Computed values

formula & symmetry & system & functional & remark & result \\
\hline
RaN2 & C2/c & +1.5% biaxial strain in the (010) plane & r²SCAN & - & average volume per atom 20.5 Å³ per atom \\
Zr$_{3}$Pd$_{2}$PtGa$_{3}$ & P$\bar{6}$ & - & r²SCAN & - & CIELAB lightness L* 79; CIE a* -3; CIE 1976 b* coordinate 5; chroma C* 6 \\
Sc$_{5}$In$_{2}$Bi$_{2}$ & Cmce & - & r2SCAN+rVV10 & - & ρλ product along the least favorable axis 112 ×10⁻¹⁶ Ω m²; transport spin polarisation 57 % \\
YNiCuGe2 & I-4m2 & - & r²SCAN & - & average volume per atom 16.3 Å³ per atom \\
BaPu$_{2}$Cl$_{8}$ & Cm & - & r2SCAN+U & - & energy separation between the spin-up and spin-down valence band maxima 1.22 eV; conduction band edge splitting ΔE$_{c}$ between spin channels 1.64 eV \\
La$_{6}$As$_{4}$P & Cmcm & - & r2SCAN+rVV10 & - & DOS at E$_{F}$ 0.41 per eV per atom \\
Dy$_{4}$O$_{4}$(BO$_{3}$)Cl & P2$_{1}$/c & - & r²SCAN & 4f levels left out & energy above the convex hull 0.0 meV per atom; crystal density 7.40 g cm⁻³ \\
Tb(OH)$_{2}$Cl & P2$_{1}$/m & - & r²SCAN & - & Pugh ratio (K/G) 1.93; longitudinal elastic wave velocity (v$_{l}$) 4.03 km s⁻¹; transverse speed of sound 2.23 km s⁻¹; average speed of sound 2.48 km s⁻¹; characteristic Debye temperature Θ 324 K; minimum lattice thermal conductivity 0.90 W/m-K \\
Cs$_{2}$LiNiCl$_{6}$ & P$\bar{3}$m1 & - & r2SCAN+U+rVV10 & - & plasma frequency ω$_{p}$ 0.84 eV; RMS Fermi velocity 1.43 ×10⁵ m/s; ρλ 105 ×10⁻¹⁶ Ω m²; lowest plasma frequency ω$_{p}$ 0.17 eV; max. plasma freq. 1.02 eV; figure of merit ρλ along the optimal transport axis 71.4 ×10⁻¹⁶ Ω m² \\
Ta$_{2}$Mo & C2/m & - & LDA (VWN) & - & density of states within about 0.2 eV of the Fermi energy 0.943 states/eV per atom; avg. Fermi velocity v$_{F}$ 4.824 10⁵ m/s \\
PbMn$_{3}$(CO$_{3}$)$_{4}$ & R32 & - & r2SCAN+U & - & electron eff. mass (ab plane) 2.9 m_0; electron effective mass along [001] 5.4 m_0 \\
Sr$_{3}$In(BO$_{3}$)$_{3}$ & R$\bar{3}$ & valence-band holes & r2SCAN + SOC & The holes are so heavy that they may hop rather than move in bands, which the calculation assumes & thermoelectric power at 600 K and a carrier density of 1e+18 cm⁻³ 842 μV/K; thermoelectric power at 600 K and a carrier density of 1e+19 cm⁻³ 644 μV/K; thermoelectric power at 600 K and a carrier density of 1e+20 cm⁻³ 445 μV/K; thermoelectric power at 600 K and a carrier density of 1e+21 cm⁻³ 243 μV/K \\